DFT results

La3Pd4Zn4 (space group Immm, orthorhombic) by r2SCAN → second-order elastic constant C44 17.2 GPa, second-order elastic constant C55 5.1 GPa, second-order elastic constant C66 44.0 GPa
AlAsGa2Se3 (space group Cm, monoclinic) by r²SCAN+rVV10 and r²SCAN → second-order elastic constant C44 34.9 GPa, second-order elastic constant C55 24.6 GPa, second-order elastic constant C66 18.6 GPa, second-order elastic constant C15 -1.2 GPa, second-order elastic constant C25 4.8 GPa, second-order elastic constant C35 -12.7 GPa
Ba3Zn2As4 (space group C2/m) by r²SCAN+rVV10 → second-order elastic constant C46 7.3 GPa
AsHfNiZr (space group P2_1/m, monoclinic) by r2SCAN → second-order elastic constant C11 305 GPa, second-order elastic constant C12 101 GPa, second-order elastic constant C13 93.0 GPa, second-order elastic constant C22 262 GPa, second-order elastic constant C23 118 GPa, second-order elastic constant C33 228 GPa
cubic F2Sr (space group Fm-3m, cubic) by r2SCAN → second-order elastic constant C11 128 GPa, second-order elastic constant C12 47.8 GPa, second-order elastic constant C44 32.9 GPa [measured: C11 = 123.5 GPa (fluorite, single crystal, 300 K, ultrasonic), C12 = 43.05 GPa (fluorite, single crystal, 300 K, ultrasonic), C44 = 31.8 GPa (single crystal)]
Mn2O9ScSr3 (space group P-3m1, trigonal) by r²SCAN+U → second-order elastic constant C11 305 GPa, second-order elastic constant C12 97.8 GPa, second-order elastic constant C13 102 GPa, second-order elastic constant C33 289 GPa, second-order elastic constant C44 112 GPa, second-order elastic constant C14 -10.0 GPa
ClHI2K2O6 (space group Pca2_1, orthorhombic) by r2SCAN → second-order elastic constant C11 67.1 GPa, second-order elastic constant C12 18.0 GPa, second-order elastic constant C13 15.3 GPa, second-order elastic constant C22 38.0 GPa, second-order elastic constant C23 15.7 GPa, second-order elastic constant C33 37.0 GPa
AlLaNi2 (space group R-3m, rhombohedral) by r2SCAN → second-order elastic constant C11 163 GPa, second-order elastic constant C12 60.6 GPa, second-order elastic constant C13 56.8 GPa, second-order elastic constant C33 123 GPa, second-order elastic constant C44 19.3 GPa, second-order elastic constant C14 -10.2 GPa
NiPd2Se6 (space group C2/m, monoclinic) by r²SCAN+rVV10 → second-order elastic constant C44 34.6 GPa, second-order elastic constant C55 6.1 GPa, second-order elastic constant C66 2.9 GPa, second-order elastic constant C15 3.1 GPa, second-order elastic constant C25 -8.3 GPa, second-order elastic constant C35 -15.4 GPa
Fe2Ir (space group Cmcm) by r2SCAN → second-order elastic constant C44 61.1 GPa, second-order elastic constant C55 143 GPa, second-order elastic constant C66 133 GPa
NbNi2Cu (space group Pmmn) by r2SCAN → second-order elastic constant C11 350 GPa, second-order elastic constant C12 132 GPa, second-order elastic constant C13 144 GPa, second-order elastic constant C22 347 GPa, second-order elastic constant C23 161 GPa, second-order elastic constant C33 353 GPa
high-temperature BaGeO3 by r2SCAN → second-order elastic constant C44 17.9 GPa, second-order elastic constant C55 23.7 GPa, second-order elastic constant C66 41.9 GPa
η-carbide CMn3W3 by r2SCAN → second-order elastic constant C11 410 GPa, second-order elastic constant C12 104 GPa, second-order elastic constant C44 137 GPa
FeSiV (space group Amm2, orthorhombic) by r2SCAN → second-order elastic constant C11 223 GPa, second-order elastic constant C12 153 GPa, second-order elastic constant C13 144 GPa, second-order elastic constant C22 310 GPa, second-order elastic constant C23 98.0 GPa, second-order elastic constant C33 315 GPa
Sr2MnHfS5 (space group Cmc21) by r2SCAN → second-order elastic constant C44 27.1 GPa, second-order elastic constant C55 29.0 GPa, second-order elastic constant C66 31.1 GPa
LiMn3(HSeO3)6(SeO3)2 (space group R-3) by r²SCAN+U → second-order elastic constant C15 0.6 GPa
AgNSr2 (space group Cmcm, orthorhombic) by r2SCAN → second-order elastic constant C44 23.8 GPa, second-order elastic constant C55 23.0 GPa, second-order elastic constant C66 21.3 GPa
Sc6SbSe5 (space group C2/m) by r2SCAN → second-order elastic constant C44 65.4 GPa, second-order elastic constant C55 65.6 GPa, second-order elastic constant C66 46.1 GPa, second-order elastic constant C15 -26.5 GPa, second-order elastic constant C25 26.4 GPa, second-order elastic constant C35 0.1 GPa
KVHBP2O9 (space group P-1) by r²SCAN+U → second-order elastic constant C44 47.9 GPa, second-order elastic constant C55 44.0 GPa, second-order elastic constant C66 46.4 GPa, second-order elastic constant C14 -9.9 GPa, second-order elastic constant C15 0.0 GPa, second-order elastic constant C16 -0.7 GPa
C10H16Cl2N4O8 (space group P-1, triclinic) by r²SCAN+rVV10 → second-order elastic constant C24 0.7 GPa, second-order elastic constant C25 -0.5 GPa, second-order elastic constant C26 -4.0 GPa, second-order elastic constant C34 -1.7 GPa, second-order elastic constant C35 -10.8 GPa, second-order elastic constant C36 0.2 GPa
BaO8V3 (space group P2_1/m, monoclinic) by r²SCAN+U → second-order elastic constant C44 16.0 GPa, second-order elastic constant C55 25.2 GPa, second-order elastic constant C66 52.2 GPa, second-order elastic constant C15 5.0 GPa, second-order elastic constant C25 -1.7 GPa, second-order elastic constant C35 3.8 GPa
K2TeClF5 (space group P21/c) by r2SCAN → second-order elastic constant C44 9.1 GPa, second-order elastic constant C55 5.9 GPa, second-order elastic constant C66 16.6 GPa, second-order elastic constant C15 -1.5 GPa, second-order elastic constant C25 -0.3 GPa, second-order elastic constant C35 -1.2 GPa
MgTe4Y2 (space group C2/m, monoclinic) by r²SCAN+rVV10 → second-order elastic constant C11 67.7 GPa, second-order elastic constant C12 18.0 GPa, second-order elastic constant C13 29.6 GPa, second-order elastic constant C22 75.6 GPa, second-order elastic constant C23 27.4 GPa, second-order elastic constant C33 65.0 GPa
B2 RuSi by r2SCAN → second-order elastic constant C11 549 GPa, second-order elastic constant C12 148 GPa, second-order elastic constant C44 82.8 GPa
BaSr3Pd8 (space group R3m) by r2SCAN → second-order elastic constant C11 137 GPa, second-order elastic constant C12 66.8 GPa, second-order elastic constant C13 61.1 GPa, second-order elastic constant C33 142 GPa, second-order elastic constant C44 29.3 GPa, second-order elastic constant C14 -7.8 GPa
O5Pr2Ti (space group Pnma, orthorhombic) by r2SCAN → second-order elastic constant C11 179 GPa, second-order elastic constant C12 90.6 GPa, second-order elastic constant C13 105 GPa, second-order elastic constant C22 229 GPa, second-order elastic constant C23 111 GPa, second-order elastic constant C33 188 GPa
Pr2Se5U (space group Pnma, orthorhombic) by r²SCAN+rVV10 → second-order elastic constant C44 40.8 GPa, second-order elastic constant C55 33.7 GPa, second-order elastic constant C66 36.7 GPa
BaO12P2W2 (space group P2_1/c, monoclinic) by r2SCAN → second-order elastic constant C46 0.3 GPa
B2Cs2LaLiO6 (space group Pbcm, orthorhombic) by r2SCAN → second-order elastic constant C44 18.4 GPa, second-order elastic constant C55 25.5 GPa, second-order elastic constant C66 23.6 GPa
K3BiO4 (space group P-1) by r2SCAN → second-order elastic constant C45 5.3 GPa, second-order elastic constant C46 2.6 GPa, second-order elastic constant C56 1.4 GPa
PS2ScSe2 (space group P-1, triclinic) by r²SCAN+rVV10 → second-order elastic constant C44 7.9 GPa, second-order elastic constant C55 10.7 GPa, second-order elastic constant C66 20.0 GPa, second-order elastic constant C14 1.8 GPa, second-order elastic constant C15 -4.6 GPa, second-order elastic constant C16 -18.3 GPa
PSe4Sn5 (space group I4/mmm, tetragonal) by r²SCAN+rVV10 → second-order elastic constant C11 99.7 GPa, second-order elastic constant C12 65.3 GPa, second-order elastic constant C13 12.4 GPa, second-order elastic constant C33 112 GPa, second-order elastic constant C44 11.8 GPa, second-order elastic constant C66 58.7 GPa